Computed values

Within r2SCAN+rVV10, Li₂CdSiSe₄ (No. 31) is found to have a volume of the conventional unit cell (16 atoms) of 378.7 Å³.
Within PET-OMat-S (machine-learned potential), VSe (No. 63) (remark: doubtful: it relaxed to a cell whose proportions differ from the given one's by over 8%) is found to have a unit cell volume of 143.5 Å³, a number of atoms in the cell of 8 and a volume per atom of 17.93 Å³.
Within PET-OMat-S (machine-learned potential), KFe₂As₂ (No. 139) is found to have a unit cell volume of 199.6 Å³ and a number of atoms in the cell of 10.
Within r2SCAN+rVV10, Hf₂ZrSnSe₂S₆ (No. 8) is found to have a unit cell volume (24 atoms) of 566.2 Å³ and a volume per atom of 23.59 Å³.